When Rh<sub>5</sub>PtB<sub>2</sub> (Pmn2<sub>1</sub>) is calculated with DFT-r2SCAN, the volume of the conventional unit cell (Z = 2) is 194.1 Å³.
When Ag<sub>2</sub>CuNTe<sub>4</sub> (P-42<sub>1</sub>m) is calculated with r2SCAN+SOC, the volume of the conventional unit cell is 410.8 Å³, the number of atoms in the cell is 16 and the volume per atom is 25.68 Å³.
When La<sub>4</sub>PtAu<sub>3</sub> (Pmm2) is calculated with DFT-r2SCAN, the volume of the conventional unit cell is 216.7 Å³ and the number of formula units Z is 1.
We ran DFT-PBEsol on RbSrCO<sub>3</sub>F (P-6m2) and found that its volume of the conventional unit cell (7 atoms) is 114.6 Å³.
We ran rVV10 on C5H7N11O6 (P-1) and found that its volume of the conventional unit cell is 568.2 Å³ and its number of formula units Z is 2.
We ran DFT-r2SCAN on UZrCo<sub>2</sub> (Fm-3m) and found that its volume of the conventional unit cell (Z = 4) is 281.1 Å³ and its volume per atom is 17.57 Å³.
When LaMnWO<sub>6</sub> (Cc) is calculated with PBE+U, the volume of the conventional unit cell is 499.7 Å³ and the number of formula units Z is 4.
When rock-salt germanium carbide (Fm-3m) is calculated with GFN1-xTB (tight binding), the volume of the conventional unit cell is 84.88 Å³, the number of formula units Z is 4 and the volume per atom is 10.61 Å³.
We ran HSEsol on Cs<sub>4</sub>Au<sub>4</sub>InBi (I-4) and found that its volume of the conventional unit cell (20 atoms) is 784.6 Å³ and its volume per atom is 39.23 Å³.
When tungsten trichloride (P6<sub>3</sub>/mcm) is calculated with r2SCAN+U+rVV10, the volume of the conventional unit cell is 201.9 Å³ and the number of formula units Z is 2.
When PbGe<sub>7</sub> (P-4m2) is calculated with SCAN, the volume of the conventional unit cell is 197.4 Å³ and the number of atoms in the cell is 8.
When Zn<sub>3</sub>S<sub>2</sub>Te (I-4m2) is calculated with SevenNet-0 (machine-learned potential), the volume of the conventional unit cell is 277.7 Å³ and the number of atoms in the cell is 12.
When SnGe (Pmma) is calculated with DFT-PBEsol, the volume of the conventional unit cell is 114.3 Å³, the number of formula units Z is 2 and the volume per atom is 28.57 Å³.
When alpha-hafnium nitride iodide is calculated with DFT-r2SCAN, the volume of the conventional unit cell (6 atoms) is 148.4 Å³ and the volume per atom is 24.74 Å³.
We ran DFT-r2SCAN on LaY6Pd3 (Cmc21) and found that its volume of the conventional unit cell is 1108 Å³, its number of formula units Z is 4 and its volume per atom is 27.71 Å³.
When ScSiO<sub>2</sub>(PO<sub>4</sub>) (P1) is calculated with PBE0, the volume of the conventional unit cell (9 atoms) is 136.8 Å³.
When GeIn<sub>2</sub>S<sub>2</sub>Te<sub>2</sub> (R3m) is calculated with r2SCAN+rVV10, the volume of the conventional unit cell (hexagonal axes, Z = 3) is 540.0 Å³.
We ran DFT-r2SCAN on Ge<sub>7</sub>Si<sub>9</sub> (P3m1) and found that its volume of the conventional unit cell is 338.7 Å³ and its number of formula units Z is 1.
When IrPd<sub>3</sub> (P2<sub>1</sub>/m) is calculated with MACE-MPA-0 (machine-learned potential), the volume of the conventional unit cell (8 atoms) is 120.3 Å³.
When TlFeSe<sub>2</sub> (C2/m) is calculated with r2SCAN+rVV10, the volume of the conventional unit cell is 414.7 Å³ and the number of formula units Z is 4.
We ran HSEsol on KLuMgSe3 (Cmcm) and found that its volume of the conventional unit cell (Z = 4) is 656.4 Å³ and its volume per atom is 27.35 Å³.
We ran DFT-r2SCAN on skutterudite Rh<sub>2</sub>Ge<sub>3</sub>S<sub>3</sub> and found that its volume of the conventional unit cell (hexagonal axes) is 1725 Å³ and its number of atoms in the cell is 96.
We ran DFT-r2SCAN on Fr<sub>2</sub>ZnCdI<sub>6</sub> (P-3m1) and found that its volume of the conventional unit cell is 429.6 Å³ and its number of atoms in the cell is 10.
We ran SevenNet-l3i5 (machine-learned potential) on ScIn<sub>3</sub>S<sub>6</sub> (R3) and found that its volume of the conventional unit cell (hexagonal axes) is 675.7 Å³ and its number of atoms in the cell is 30.